Within r2SCAN+SOC, Zr3FeIr2 [Cmmm] is found to have a magnetocrystalline anisotropy coefficient of 1.15 MJ/m³, a magneto-crystalline anisotropy energy E_MCA of 0.75 meV per magnetic atom and a spin magnetization μ₀M of 0.16 T.